{"compound": "Cs2MoOF5", "space_group": "I4mm", "system": "-2.4% biaxial strain in the (001) plane", "method": "PBEsol", "minimum optical phonon frequency ω_min at the Γ point (imaginary modes negative) [cm-1]": 43.59}
{"compound": "TiRuPtCu", "space_group": "Pmmm", "method": "PBEsol", "minimum optical phonon frequency ω_min at the Γ point (imaginary modes negative) [cm-1]": 136.2, "e-ph coupling constant": 0.502, "mean free path of electrons at 300 K [nm]": 3.603}
{"compound": "Ni3V2", "space_group": "I4/mmm", "method": "PET-OMat-S (machine-learned potential)", "minimum optical phonon frequency ω_min at the Γ point (imaginary modes negative) [cm-1]": 125.0}
{"compound": "Ca2HfZrAs4", "space_group": "P2/m", "method": "PET-OMat-S (machine-learned potential)", "minimum optical phonon frequency ω_min at the Γ point (imaginary modes negative) [cm-1]": 75.55}
{"compound": "Zn2Hg3SeTe4", "space_group": "R3m", "method": "PBEsol", "minimum optical phonon frequency ω_min at the Γ point (imaginary modes negative) [cm-1]": 18.07}
{"compound": "Be3CdS3Se", "space_group": "Pmm2", "system": "uniaxially strained by -3% along [100]", "method": "MACE-MPA-0 (machine-learned potential)", "minimum optical phonon frequency ω_min at the Γ point (imaginary modes negative) [cm-1]": 67.14}
{"compound": "RhRuLa", "space_group": "Imma", "method": "PET-OMat-S (machine-learned potential)", "minimum optical phonon frequency ω_min at the Γ point (imaginary modes negative) [cm-1]": 69.78}
{"compound": "Mn3Pb", "space_group": "P63/mmc", "method": "MACE-MPA-0 (machine-learned potential)", "minimum optical phonon frequency ω_min at the Γ point (imaginary modes negative) [cm-1]": 64.84}